1. strontium zirconium iridium oxide (Sr₂ZrIrO₆) (space group C2/m): DFT-r2SCAN minimum first-shell distance around O 1.992 angstrom, largest O–ligand distance in the first coordination shell 2.070 angstrom